formula	space group	theory	result
Mn2MoAl	Fm-3m	DFT-r2SCAN	cell volume 231.5 Å³; number of atoms in the cell 16; volume per atom 14.47 Å³
Ga2Al2As3Sb	Amm2	GFN1-xTB (tight binding)	cell volume 382.8 Å³; number of formula units Z 2
KTiHf₂O₆	C2/m	MACE-MPA-0 (machine-learned potential)	cell volume (Z = 2) 306.2 Å³
GaAlP₂	P3m1	DFT-PBEsol	cell volume (8 atoms) 162.3 Å³; volume per atom 20.29 Å³
OsZn₁₆Sn₁₅Sb₁₆P₁₆	P1	r²SCAN+rVV10	cell volume 1667 Å³; number of atoms in the cell 64
YB2C2	I4/mcm	DFT-PBE	cell volume (20 atoms) 205.4 Å³
Ta₃Ru	Pm3̄n	DFT-r2SCAN	cell volume (8 atoms) 135.3 Å³
thallium metaborate (TlBO₂)	P2₁	DFT-r2SCAN	cell volume 139.4 Å³; number of formula units Z 2
Ag₂CdSiS₄	Pc	DFT-r2SCAN	cell volume 356.8 Å³; number of atoms in the cell 16
cubic NO2	Im-3	DFT (LDA)	cell volume (Z = 12) 398.4 Å³
U(C₂O₄)₂·2H₂O	C2/c	r²SCAN+rVV10	cell volume (76 atoms) 805.6 Å³; volume per atom 10.60 Å³
Hg₈S₆TeSe	Cm	DFT-r2SCAN	cell volume 881.3 Å³; number of atoms in the cell 32; volume per atom 27.54 Å³
C6H6Cl2HgN2O	P-1	r²SCAN+rVV10	cell volume 428.8 Å³; number of atoms in the cell 36
ZrHf₂Nb₂N₅	Imm2	PET-OMat-S (machine-learned potential)	cell volume (Z = 2) 230.5 Å³; volume per atom 11.52 Å³
Na₄LuO₂F₃	R3̄m	DFT-r2SCAN	cell volume (hexagonal axes, Z = 3) 377.1 Å³
2H delafossite silver aluminum oxide	-	PET-OMat-S+D3(BJ) (machine-learned potential)	cell volume 88.42 Å³; number of formula units Z 2
Mg₃ZnInAsSe₄	R3m	DFT-r2SCAN	cell volume (hexagonal axes, Z = 3) 783.6 Å³
Ga₅Sb₃Se₃	Pmm2	DFT-PBEsol	cell volume (11 atoms) 304.2 Å³
Ba2FeTaO6	Fm-3m	DFT-PBE	cell volume 552.5 Å³; number of formula units Z 4; volume per atom 13.81 Å³
ZnSnAsSb	Cc	DFT-r2SCAN	cell volume (16 atoms) 452.4 Å³
V₂Ni	I4/mmm	HSE12s	cell volume 72.93 Å³; number of atoms in the cell 6; volume per atom 12.16 Å³
rutile germania	-	r²SCAN+U	cell volume 55.86 Å³; number of formula units Z 2
Mg₃In₂Sn₂	C2/m	DFT-r2SCAN	cell volume 358.0 Å³; number of atoms in the cell 14; volume per atom 25.57 Å³
SrCuPuSe₄	P2₁/m	DFT-r2SCAN	cell volume (Z = 2) 343.0 Å³